{"compound": "Na8Cu5O10", "space_group": "Cm", "method": "r2SCAN", "mean Bader charge (Na) [e]": 0.86, "mean Bader charge (Cu) [e]": 1.06, "mean Bader charge (O) [e]": -1.22}
{"compound": "PbGaPuO5", "space_group": "C2/c", "method": "r2SCAN+U", "mean Bader charge (Pb) [e]": 1.47, "mean Bader charge (Ga) [e]": 1.93, "mean Bader charge (Pu) [e]": 2.66, "mean Bader charge (O) [e]": -1.21}
{"compound": "RbSrInTe3", "space_group": "Cmcm", "method": "r2SCAN+rVV10", "mean Bader charge (Rb) [e]": 0.81, "mean Bader charge (Sr) [e]": 1.48, "mean Bader charge (In) [e]": 0.73, "mean Bader charge (Te) [e]": -1.00}
{"compound": "CaAg2F6", "space_group": "P-1", "method": "r2SCAN+rVV10", "mean Bader charge (Ag) [e]": 1.28, "mean Bader charge (Ca) [e]": 1.70, "mean Bader charge (F) [e]": -0.71}
{"compound": "YPdZn", "space_group": "C2/m", "method": "r2SCAN", "mean Bader charge (Y) [e]": 1.67, "mean Bader charge (Pd) [e]": -1.32, "mean Bader charge (Zn) [e]": -0.35}
{"compound": "La8GaAl7O24", "space_group": "Pm-3m", "method": "r2SCAN", "mean Bader charge (La) [e]": 2.16, "mean Bader charge (Ga) [e]": 2.04, "mean Bader charge (Al) [e]": 2.60, "mean Bader charge (O) [e]": -1.56}
{"compound": "La6Ge2BiSe3", "space_group": "C2/m", "method": "r2SCAN+rVV10", "mean Bader charge (La) [e]": 1.59, "mean Bader charge (Ge) [e]": -1.88, "mean Bader charge (Bi) [e]": -1.54, "mean Bader charge (Se) [e]": -1.41}
{"compound": "Hf4NbC5", "space_group": "R-3m", "method": "r2SCAN", "mean Bader charge (Hf) [e]": 2.06, "mean Bader charge (Nb) [e]": 1.88, "mean Bader charge (C) [e]": -2.02}
{"compound": "RbLiNpSe3", "space_group": "Cmcm", "method": "r2SCAN+rVV10", "mean Bader charge (Rb) [e]": 0.82, "mean Bader charge (Li) [e]": 0.86, "mean Bader charge (Np) [e]": 1.91, "mean Bader charge (Se) [e]": -1.19}
{"compound": "NiPtAu", "space_group": "I4mm", "method": "r2SCAN", "mean Bader charge (Ni) [e]": 0.46, "mean Bader charge (Pt) [e]": -0.28, "mean Bader charge (Au) [e]": -0.18}
{"compound": "NiPt2Cu4", "space_group": "P1", "method": "r2SCAN", "mean Bader charge (Ni) [e]": 0.19, "mean Bader charge (Pt) [e]": -0.50, "mean Bader charge (Cu) [e]": 0.20}
{"compound": "TaVGaC", "space_group": "P-3m1", "method": "r2SCAN", "mean Bader charge (Ta) [e]": 1.28, "mean Bader charge (V) [e]": 1.25, "mean Bader charge (Ga) [e]": -0.63, "mean Bader charge (C) [e]": -1.90}
{"compound": "Ba2Sr2Pt", "space_group": "C2/m", "method": "r2SCAN+rVV10", "mean Bader charge (Ba) [e]": 0.71, "mean Bader charge (Sr) [e]": 0.40, "mean Bader charge (Pt) [e]": -2.22}
{"compound": "Zr2Zn16Ga", "space_group": "R3m", "method": "r2SCAN", "mean Bader charge (Zr) [e]": 1.44, "mean Bader charge (Zn) [e]": -0.16, "mean Bader charge (Ga) [e]": -0.29}
{"compound": "ordered Ca3Mg0.5Zn0.5", "space_group": "I4/mmm", "method": "r2SCAN", "mean Bader charge (Ca) [e]": 0.67, "mean Bader charge (Mg) [e]": -1.96, "mean Bader charge (Zn) [e]": -2.05}
{"compound": "Zr3Ir2PtAl3", "space_group": "P-62m", "method": "r2SCAN", "mean Bader charge (Zr) [e]": 1.69, "mean Bader charge (Ir) [e]": -3.14, "mean Bader charge (Pt) [e]": -3.63, "mean Bader charge (Al) [e]": 1.61}
{"compound": "Ba2RhPdGe", "space_group": "P4/nmm", "method": "r2SCAN", "mean Bader charge (Ba) [e]": 1.17, "mean Bader charge (Rh) [e]": -0.60, "mean Bader charge (Pd) [e]": -1.38, "mean Bader charge (Ge) [e]": -0.36}
{"compound": "SmMn2Ge2", "space_group": "I4/mmm", "method": "r2SCAN", "mean Bader charge (Sm) [e]": 1.55, "mean Bader charge (Mn) [e]": 0.42, "mean Bader charge (Ge) [e]": -1.19}
{"compound": "Al2Se3", "space_group": "Imm2", "method": "r2SCAN+rVV10", "mean Bader charge (Al) [e]": 2.22, "mean Bader charge (Se) [e]": -1.48}
{"compound": "La4Ge3S12", "space_group": "R3c", "method": "r2SCAN", "mean Bader charge (La) [e]": 1.98, "mean Bader charge (Ge) [e]": 1.44, "mean Bader charge (S) [e]": -1.02}
{"compound": "Na2NiO3", "space_group": "Fddd", "method": "r2SCAN+U", "mean Bader charge (Na) [e]": 0.85, "mean Bader charge (Ni) [e]": 1.49, "mean Bader charge (O) [e]": -1.07}
{"compound": "SrIrGa", "space_group": "C2/m", "method": "r2SCAN", "mean Bader charge (Sr) [e]": 1.35, "mean Bader charge (Ir) [e]": -1.37, "mean Bader charge (Ga) [e]": 0.02}
{"compound": "Sm2NiSnO6", "space_group": "P2_1/c", "method": "r2SCAN+U", "mean Bader charge (Sm) [e]": 2.20, "mean Bader charge (Ni) [e]": 1.33, "mean Bader charge (Sn) [e]": 2.51, "mean Bader charge (O) [e]": -1.37}
{"compound": "InAl2SnSe6", "space_group": "C2/c", "method": "r2SCAN+rVV10", "mean Bader charge (In) [e]": 1.27, "mean Bader charge (Al) [e]": 2.23, "mean Bader charge (Sn) [e]": 1.17, "mean Bader charge (Se) [e]": -1.15}